DFT results

According to HSE06, a pair made of a substitutional barium impurity at the hafnium site and a substitutional sulfur impurity at the oxygen site in baddeleyite-type HfO₂ (remark: Ba_Hf–S_O(+4) may not be converged) has a magnetic moment (q = +4) of 0 μ_B.
According to r²SCAN, MgRuPtAl (F-43m) has a real permittivity ε′ at 633 nm of -1.8 and an optical dielectric constant (imaginary part, 633 nm) of 18.
At the r²SCAN level, monoclinic NaBS₂O₈ (P2/c) shows a V/N of 12.7 Å³ per atom.
At the r²SCAN level, cubic magnesium mercury sulfide (Mg₃HgS₄) (P4̄3m) shows a slope of E_g versus pressure of 53.5 meV/GPa, a calculated derivative of the band gap with respect to ln V of -3.17 eV, a calculated volume deformation potential of the minimum direct band gap of -3.17 eV and a bulk modulus (K) of 59.3 GPa.
According to HSE06 + spin-orbit coupling, positive charge carriers (holes) in orthorhombic copper indium sulfide (CuInS₂) (Pna2₁) has a thermoelectric power (TEP) at 300 K with doping of 1e+18 per cubic centimetre of 558 μV/K, a thermoelectric power (TEP) at 300 K with doping of 1e+19 per cubic centimetre of 363 μV/K, a thermoelectric power (TEP) at 300 K with doping of 1e+20 per cubic centimetre of 186 μV/K and a thermoelectric power (TEP) at 300 K with doping of 1e+21 per cubic centimetre of 66 μV/K.
At the r²SCAN level, hexagonal strontium iridium silicide (SrIr₆Si₄) (P6̄m2) shows a real permittivity ε′ at 633 nm of 10 and an optical dielectric constant (imaginary part, 633 nm) of 21.
According to r2SCAN+rVV10, K2Np2TiS6 (C2/m) has a magnetic moment per atom of 0.73 μB/atom.
According to r²SCAN, a crystalline NbW gate on a-Al₂O₃, with 4.5 interfacial O atoms per nm² (remark: a learned potential made the glass) has a work function Φ of the detached electrode of 4.854 eV and a rigid work of separation of 1.697 J m⁻².
At the r²SCAN level, a (0 1 0)-oriented surface of monoclinic iron chromium sulfide (FeCr₂S₄) (C2/m) (7.8 Å film) (remark: doubtful: the cell isn't fully relaxed) shows a density of states within about 0.2 eV of the Fermi energy of 0.226 states/eV per atom, a DOS spin polarization near E_F of 69.01 % and a highest spin moment of any atom of 3.197 μ_B.
According to r²SCAN, rhombohedral La-Ru-Pd-Ga compound LaRu₂PdGa₄ (R3̄m) has a maximum ρλ over the transport axes of 31.0 ×10⁻¹⁶ Ω m².
At the HSE06 level, a tetragonal Cd₂TeSe(1 1 2) slab (P4̄m2) (terminated by Cd over CdTeSe, from the bulk band edges) shows a VBM depth below vacuum of 5.90 eV.
According to r²SCAN, Y4Cu5As8 (Amm2) has a mean atoms-in-molecules (AIM) charge on Y of 1.78 e, a mean atoms-in-molecules (AIM) charge on Cu of 0.06 e and a mean atoms-in-molecules (AIM) charge on As of -0.93 e.
At the r²SCAN level, SrAl2S4 (Cccm) (at 300 K) shows a phonon frequency at 50% of cumulative κ_lat (grain size 100 nm) of 115 cm^-1 and a phonon frequency at 90% of cumulative κ_lat (grain size 100 nm) of 276 cm^-1.
According to DD-RSH-CAM, Al on Sc's site in Sr6Sc2Al4O15 (C2) has an E(0/+2) - E_VBM of 1.96 eV, an E_CBM - E(0/+2) of 5.49 eV, an E(-2/0) - E_VBM of 6.52 eV and an E_CBM - E(-2/0) of 0.93 eV.
According to r²SCAN, monoclinic CaMgAl₂Si₂N₆ (P2₁) has a shear modulus μ of 109 GPa and an elastic modulus (E) of 273 GPa.
According to HSE06, interstitial Ag in amorphous MgAl2O4 (remark: this method missed its lab check; a learned potential made the glass; only 3 of 6 sites gave a value; often inside a band) has a σ[ε_vert(+1→+2) − E_VBM] over sites of 0.07 eV.
At the r2SCAN+rVV10 level, a hexagonal GaN(101̄0)/6H SiC(0001)A junction, fit 2 (remark: this method missed its lab check) shows a band offset VBM(GaN) − VBM(SiC) of -0.69 eV and a band offset CBM(GaN) − CBM(SiC) of -0.73 eV.
According to r2SCAN+rVV10, triclinic HI₈ (P1̄) has a Fermi-level DOS including spin-orbit effects of 0.29 per eV per atom.
According to r²SCAN, kyawthuite (BiSbO₄) (C2/c) has a valence-band separation E_v1 − E_v2 of 0.10 eV.
At the r²SCAN level, Cu5Au6Ge (Cmmm) shows a volume-specific absorption cross-section σ_abs/V of a small sphere in H₂O (400–700 nm) of 25 μm²/μm³ and a volume-specific absorption cross-section σ_abs/V of a small sphere in H₂O (700–1350 nm) of 2.2 μm²/μm³.
According to r²SCAN, an antiperovskite MgCo₃C(1 0 0) slab (Pm3̄m) has a r2SCAN molecular adsorption energy of NH₃ of -0.85 eV.
At the r²SCAN level, FrTl2In (P21/m) shows a reflectance at a wavelength of 450 nm of 60 %, a reflectance at a wavelength of 550 nm of 59 %, a reflectance at a wavelength of 633 nm of 58 % and a reflectance at a wavelength of 650 nm of 57 %.
According to r²SCAN, BaMg4In8 (I4/mmm) has an unscreened plasma frequency of 5.78 eV, a Fermi velocity v_F (rms) of 9.33 ×10⁵ m/s, a ρ_0 × λ of 14.5 ×10⁻¹⁶ Ω m², a minimum plasma frequency of 5.73 eV, a maximum plasma frequency of 5.88 eV and a resistivity–mean free path product along the best axis of 13.3 ×10⁻¹⁶ Ω m².
According to r²SCAN, tetragonal NdTeF (P4/nmm) has an in-plane electron effective mass m*_ab of 0.28 m_0 and an electron mass parallel to the c-axis of 1.1 m_0.